Calculated properties

r²SCAN with HSE06 band edges predicts that interstitial Pb in PbTi2O6 in C2/m (in equilibrium with the phases into which the crystal would decompose) (remark: further charges may be stable) has a formation energy in the +4 charge state with the Fermi level at the valence band maximum of -4.07 eV, a formation energy in the +3 charge state with the Fermi level at the valence band maximum of -1.99 eV, a formation energy in the +1 charge state with the Fermi level at the valence band maximum of 2.33 eV and a formation energy in the 0 charge state with the Fermi level at the valence band maximum of 4.55 eV.

r²SCAN with HSE06 band edges gives the Sb_Sn defect in CaSnF6 in No. 148 (under the most favorable growth conditions for the defect) a formation energy in the +1 charge state with the Fermi level at the valence band maximum of -4.68 eV and a formation energy in the -1 charge state with the Fermi level at the valence band maximum of 6.98 eV.

r²SCAN with HSE06 band edges gives the Co_i defect in w-aluminium nitride (under the most favorable growth conditions for the defect) (remark: further charges may be stable) a formation energy in the +3 charge state with the Fermi level at the valence band maximum of 0.09 eV, a formation energy in the +2 charge state with the Fermi level at the valence band maximum of 0.85 eV, a formation energy in the +1 charge state with the Fermi level at the valence band maximum of 2.27 eV, a formation energy in the 0 charge state with the Fermi level at the valence band maximum of 6.43 eV, a formation energy in the -1 charge state with the Fermi level at the valence band maximum of 11.09 eV and a formation energy in the -2 charge state with the Fermi level at the valence band maximum of 17.17 eV.

r²SCAN+rVV10 with HSE06 band edges gives the H_i defect in Mg4Se3S in No. 31 (under the most favorable growth conditions for the defect) a formation energy in the +1 charge state with the Fermi level at the valence band maximum of 0.12 eV, a formation energy in the 0 charge state with the Fermi level at the valence band maximum of 2.73 eV and a formation energy in the -1 charge state with the Fermi level at the valence band maximum of 4.26 eV.

r²SCAN with HSE06 band edges predicts that interstitial H in Sr2TaN3 in Cmc21 (in the growth that favours it most) has a formation energy in the +1 charge state with the Fermi level at the valence band maximum of -0.97 eV and a formation energy in the -1 charge state with the Fermi level at the valence band maximum of 3.52 eV.

r²SCAN with HSE06 band edges predicts that the N_Sb defect in half-Heusler DyPtSb (under the most favorable growth conditions for the defect) has a formation energy in the +1 charge state with the Fermi level at the valence band maximum of 5.38 eV, a formation energy in the 0 charge state with the Fermi level at the valence band maximum of 4.40 eV, a formation energy in the -1 charge state with the Fermi level at the valence band maximum of 4.60 eV, a formation energy in the -2 charge state with the Fermi level at the valence band maximum of 5.66 eV, a formation energy in the -3 charge state with the Fermi level at the valence band maximum of 6.34 eV and a formation energy in the -4 charge state with the Fermi level at the valence band maximum of 7.54 eV.

r²SCAN with HSE06 band edges gives the Mg_Cu defect in ilmenite-type CuVO3 in No. 148 (under the most favorable growth conditions for the defect) (remark: further charges may be stable) a formation energy in the +1 charge state with the Fermi level at the valence band maximum of -0.62 eV and a formation energy in the 0 charge state with the Fermi level at the valence band maximum of 0.81 eV.

r²SCAN+rVV10 with HSE06 band edges predicts that the V_Br defect in praseodymium oxide bromide (PrOBr) in No. 129 (under the most favorable growth conditions for the defect) has a formation energy in the +1 charge state with the Fermi level at the valence band maximum of -3.48 eV, a formation energy in the 0 charge state with the Fermi level at the valence band maximum of 0.62 eV and a formation energy in the -1 charge state with the Fermi level at the valence band maximum of 5.47 eV.